DFT results

When AgGaGeO4 (space group I-4, No. 82) is calculated with r²SCAN, the formation energy is -1.52 eV per atom.